{"compound": "GdYScSbO7", "space_group": "Imma", "system": "at 300 K", "method": "r2SCAN", "phonon thermal conductivity (κ_ph) [W/m·K]": 2.3, "k_L (no isotope scattering) [W/m·K]": 2.3, "lattice thermal conductivity at a crystallite size of 100 nm [W/m·K]": 1.9, "phonon thermal diffusivity [mm²/s]": 0.91, "isochoric volumetric heat capacity [MJ/(m³ K)]": 2.52, "C_v-weighted anharmonic phonon linewidth as % of frequency": 4.9}
{"compound": "BaZnP", "space_group": "C2/m", "method": "r²SCAN+rVV10", "ε″ (interband, 0.5 eV)": 1.6, "ε″ (interband, 0.75 eV)": 2.7, "ε″ (interband, 1 eV)": 3.8, "ε″ (interband, 1.25 eV)": 7.0, "ε″ (interband, 1.5 eV)": 6.1, "ε″ (interband, 2 eV)": 6.4}
{"compound": "Hf2Ir", "space_group": "I4/mcm", "method": "LDA", "electronic density of states near the Fermi level (within about 0.2 eV) [states/eV per atom]": 0.912}
{"compound": "a-Al-Si-Hf-O (cation ratio Al:Si:Hf = 42:40:18)", "method": "r²SCAN+rVV10", "remark": "a learned potential made the glass", "dens. [g cm⁻³]": 3.954, "Young's modulus (Y) [GPa]": 107.518, "average cation coordination": 4.572, "average bond length [Å]": 1.816, "E_form [eV atom⁻¹]": -3.177}
{"compound": "C₆H₄AgN₅", "space_group": "P1̄", "method": "r²SCAN+rVV10", "4d-projected electron count per Ag site in the occupied bands": 9.9, "band center ε_4d − E_VBM of occupied Ag states [eV]": -1.68, "2p-projected electron count per C site in the occupied bands": 2.7, "band center ε_2p − E_VBM of occupied C states [eV]": -5.49, "2p-projected electron count per N site in the occupied bands": 3.3, "band center ε_2p − E_VBM of occupied N states [eV]": -4.45}
{"compound": "AgZn₂Al", "space_group": "R3̄m", "method": "r2SCAN", "absorption cross section per unit volume of a small sphere in water from 400 to 700 nm [μm²/μm³]": 6.4, "absorption cross section per unit volume of a small sphere in water from 700 to 1350 nm [μm²/μm³]": 1.9}
{"compound": "Al2(CN2)3", "space_group": "R-3c", "system": "interstitial Al", "method": "DD-RSH-CAM", "(+3/+1) thermodynamic transition level above the valence band edge [eV]": 3.02, "(+3/+1) thermodynamic transition level below the conduction band edge [eV]": 2.53, "(+1/−1) thermodynamic transition level above the valence band edge [eV]": 3.79, "(+1/−1) thermodynamic transition level below the conduction band edge [eV]": 1.77, "(−1/−3) thermodynamic transition level above the valence band edge [eV]": 4.49, "(−1/−3) thermodynamic transition level below the conduction band edge [eV]": 1.07}
{"compound": "Pb2HfZrO6", "space_group": "Amm2", "system": "2 + 2 superlattice", "method": "r2SCAN", "hole conductivity effective mass (directional harmonic mean) [mₑ]": 0.601}
{"compound": "YMg3Ru", "space_group": "P21/m", "method": "r2SCAN", "lightness (L*)": 81, "colour parameter a*": 1, "b* value": 1, "CIELAB chroma C*": 1}
{"compound": "Y2MgPd3Ge4", "space_group": "P-4m2", "method": "r2SCAN", "EFG tensor eigenvalue V_zz for Y [×10²¹ V/m²]": 5.43, "(V_xx − V_yy)/V_zz at the Y site": 0.23, "EFG tensor eigenvalue V_zz for Mg [×10²¹ V/m²]": -0.28, "(V_xx − V_yy)/V_zz at the Mg site": 0.00, "Mg NQCC (absolute value) [MHz]": 1.34, "highest zero-field quadrupole resonance frequency of the Mg nuclei [MHz]": 0.403}
{"compound": "Y2NiIr2", "space_group": "Immm", "method": "r2SCAN", "unscreened Drude plasma energy [eV]": 3.41, "minimum unscreened ħω_p over polarizations [eV]": 2.73, "ħω of the lowest plasmon [eV]": 13.46, "LSPR quality factor −ε′/ε″ (λ = 633 nm)": 0.06, "solar absorptance α_s (opaque) [%]": 43, "fraction of daylight transmitted by a 10-nm-thick film [%]": 25}
{"compound": "Y₅IrZn₄", "space_group": "P4/mmm", "method": "r2SCAN", "stiffness matrix element C11 [GPa]": 112, "stiffness matrix element C12 [GPa]": 63.8, "stiffness matrix element C13 [GPa]": 55.6, "stiffness matrix element C33 [GPa]": 102, "stiffness matrix element C44 [GPa]": 49.6, "stiffness matrix element C66 [GPa]": 49.1}
{"compound": "amorphous Ta50Ti50 oxide", "method": "r²SCAN+rVV10", "remark": "a learned potential made the glass", "minimum thermal conductivity κ_min at 300 K from the Cahill model [W/m·K]": 0.92, "high-T Cahill-Watson-Pohl minimum thermal conductivity [W/m·K]": 1.0, "longitudinal speed of sound [km s⁻¹]": 4.71, "S-wave velocity [km s⁻¹]": 2.53}
{"compound": "Ta₃NbMn₄", "space_group": "Pmmm", "method": "r2SCAN", "unscreened Drude plasma energy [eV]": 4.71, "ħω of the lowest plasmon [eV]": 22.22, "solar absorptance α_s (opaque) [%]": 43, "fraction of daylight transmitted by a 10-nm-thick film [%]": 10, "width of the energy range where the principal components of Re ε differ in sign [eV]": 0.00, "mean imaginary part of the interband dielectric function from 800 to 2500 nm": 11}
{"compound": "CuMgInTe₃", "space_group": "Cm", "method": "r2SCAN", "calculated minimum direct band gap [eV]": 0.82}
{"compound": "MgScNiCu", "space_group": "F4̄3m", "method": "SCAN", "ΔE_f [eV atom⁻¹]": -0.3}
{"compound": "Sr₃In₃Al₂", "space_group": "Cmcm", "method": "r2SCAN", "worst-axis ρ_0λ [×10⁻¹⁶ Ω m²]": 87.8}
{"compound": "Bi₃SbS₃", "space_group": "P2₁/m", "method": "revM06", "calculated direct band gap [eV]": 2.377}
{"compound": "C3A", "space_group": "R3c", "method": "r2SCAN", "ΔE_f [eV atom⁻¹]": -3.3, "expt.": "Ca3Al2O6 (Pa-3): formation enthalpy -3600 kJ/mol, or -3.392 eV/atom (298 K)"}
{"compound": "BaSb2O6", "space_group": "C2/m", "method": "PBEsol", "total (electronic + ionic) dielectric constant": 11}
{"compound": "YPd₄Au₅", "space_group": "C2/m", "method": "r2SCAN", "Y 4d PDOS at E_F (states/eV/Y atom)": 0.36, "Pd 4d PDOS at E_F (states/eV/Pd atom)": 0.24, "Au 5d PDOS at E_F (states/eV/Au atom)": 0.081}
{"compound": "NdNiB₅O₁₀", "space_group": "P2₁/c", "method": "r²SCAN+U", "remark": "4f levels left out", "energy above hull (E_hull) [meV atom⁻¹]": 0.0, "crystallographic density D_x [g cm⁻³]": 4.46, "μ_net without 4f moments [μB per formula unit]": 2}
{"compound": "C12H14CdI2N2", "space_group": "C2/c", "method": "r²SCAN+rVV10", "EFG tensor eigenvalue V_zz for N [×10²¹ V/m²]": -5.42, "(V_xx − V_yy)/V_zz at the N site": 0.38, "N NQCC (absolute value) [MHz]": 2.68, "highest zero-field quadrupole resonance frequency of the N nuclei [MHz]": 2.27, "EFG tensor eigenvalue V_zz for Cd [×10²¹ V/m²]": -7.56, "(V_xx − V_yy)/V_zz at the Cd site": 0.05}
{"compound": "Y₆GaSe₄", "space_group": "Cmcm", "method": "r²SCAN+rVV10", "atomic volume [Å³/atom]": 25}